DFT results

lithium hydrosulfide [Ama2, orthorhombic]; r2SCAN meta-GGA; magnetic moment: 0.00 μB per formula unit
smithsonite (zinc carbonate); r2SCAN meta-GGA; total magnetic moment: 0.00 μB/formula unit
Li2CaAl [Fm-3m, cubic]; r2SCAN meta-GGA; net moment per formula unit: 0.00 μB
Sc5Pb3 [P63/mcm, hexagonal]; r2SCAN meta-GGA; total magnetic moment: 0.5 μB/formula unit
zinc pyrophosphate [P21/c, monoclinic]; r2SCAN meta-GGA; total spin moment per formula unit: 0.00 μB
Ag2GeS3 [Cmc21, orthorhombic]; r2SCAN meta-GGA; magnetic moment: 0.00 μB/formula unit
Fe2CoB2 [P2/m]; GGA-PBEsol (remark: another spin order may be lower); total magnetic moment per formula unit: 4.32 μB
Hf2Mo3C5 [P63/mmc, hexagonal]; r2SCAN meta-GGA; net moment per formula unit: 0.00 μB
ZrV2S2Se4 [C2/m, monoclinic]; r²SCAN+rVV10 (remark: another spin order may be lower); net moment: 2.17 μB/formula unit
CaCo4(TeO3)4Cl2 [C2/c, monoclinic]; r²SCAN+U+rVV10; net moment per formula unit: 0.00 μB
Ba2RuNbO6 [I41/amd]; r2SCAN meta-GGA; total spin moment per formula unit: 1.0 μB
DyAu2Si [Pnma, orthorhombic]; r2SCAN meta-GGA (remark: 4f moments left out); net magnetic moment: 0.00 μB/formula unit
Ba3EuTi4O10 [I4/mmm, tetragonal]; rMS-RPBEl (remark: another spin order may be lower); total spin moment per formula unit: 7.63 μB
ilmenite-type SnMnO3 [R-3]; PBE0; net magnetic moment: 0.00 μB/formula unit
ZrTiInN [P63mc, hexagonal]; r2SCAN meta-GGA; total magnetic moment: 0.00 μB per formula unit
Tl3Pb [Pm-3m, cubic]; r2SCAN meta-GGA; net moment: 0.00 μB/formula unit